DFT results

compound  symmetry  system  functional  result
F-43m ZnS(110) on Pmc21 AlGaN2(100) [wurtzite (11-20)]  -  -  r2SCAN+rVV10  interface separation energy 0.934 J/m^2; minimum atom–atom distance between film and substrate 1.96 Å; dipole-induced potential shift at the interface 0.388 eV
Ga1 Na1 S1 Se1  Cc  -  r2SCAN+rVV10  heat of formation -1.1 eV per atom
Cu1 F6 Fe1  R-3  -  r2SCAN+U  mean Bader basin volume V_Bader of Cu 7.0 Å3; mean Bader basin volume V_Bader of Fe 7.0 Å3; mean Bader basin volume V_Bader of F 13.5 Å3
La12 Si6 Sn1  Im-3  -  r2SCAN  modulus of rigidity 10.1 GPa; Young's modulus 28.2 GPa; Poisson ratio (ν) 0.39; density ρ 5.56 g cm⁻³; K 41.9 GPa; universal anisotropy 3.3
Bi1 Hg1 Sb1  P2₁/m  -  r2SCAN+rVV10  width of the hyperbolic region 0.00 eV; average imaginary part of the interband relative permittivity (800–2500 nm) 7.4
Cl2 S7 Te1  Pnma  -  r2SCAN+rVV10  electron band mass 2.40 m_e
Al2 S8 Zn5  I-4m2  at a temperature of 600 K  r2SCAN  wavenumber below which modes carry 50% of the heat in a polycrystal with 100 nm grains 59 cm⁻¹; wavenumber below which modes carry 90% of the heat in a polycrystal with 100 nm grains 105 cm⁻¹
H6 Ni1 Sr1 (11-20)  R-3m  4.7 Å thin film  HSEsol+SOC  valence band maximum below the vacuum level 6.4 eV
F6 K1 Na2 Rh1  P2₁/c  -  r2SCAN  mean atomic volume 14 Å³ per atom
Cr2 Sb2 Sr1  P-3m1  -  HSE06  lowest zone-centre optic mode frequency (negative when imaginary) 68.45 cm⁻¹
Bi3 La1 Mg3  R-3  vacant Bi site  r2SCAN+rVV10 with HSE06 band edges  free-to-bound emission linewidth at room temperature (hole capture in charge state 0) 0.27 eV
Ir1 Sb1 Ta6  Pm-3  121Sb Mössbauer effect  r2SCAN  Sb isomer shift relative to InSb 3.49 mm/s; quadrupolar coupling constant at the Sb nucleus 0.00 mm/s
Ce2 La3 N6 Pu1  C2/m  -  r2SCAN  size of the spin moment per cerium atom with spin-orbit interaction included 0.43 μB; size of the spin moment per plutonium atom with spin-orbit interaction included 3.88 μB; net spin moment with SOC 5.43 μB per formula unit
B1 Co1 N1 Y1  P4/nmm  -  r2SCAN  reflectivity for light of wavelength 450 nm 40 %; reflectivity for light of wavelength 550 nm 39 %; reflectivity for light of wavelength 633 nm 43 %; reflectivity for light of wavelength 650 nm 43 %
La2InBi4  P-4m2  -  r2SCAN+rVV10  elastic constant C11 87.6 GPa; elastic constant C12 43.5 GPa; elastic constant C13 37.7 GPa; elastic constant C33 55.2 GPa; elastic constant C44 30.6 GPa; elastic constant C66 39.8 GPa
Ba1 Ge3 Rh6 Si1  P-6m2  -  r2SCAN  Ge 4p orbital occupancy per atom 2.7; mean energy of the filled germanium 4p states measured from the Fermi level -3.72 eV; Si 3p orbital occupancy per atom 2.6; mean energy of the filled silicon 3p states measured from the Fermi level -4.52 eV